First-principles data

According to r2SCAN with HSE06 band edges, nitrogen at the sulfur position in zinc gallium sulfide (#111) (growth conditions most conducive to defect formation) has a midgap formation energy of 2.31 eV.
At the r2SCAN with HSE06 band edges level, fluorine at the sulfur position in wurtzite-stannite Cu<sub>2</sub>HgGeS<sub>4</sub> (Wyckoff position 4b at (0.23, 0.84, 0.14), most favourable chemical potential limit for the defect) shows a midgap formation energy of 0.96 eV.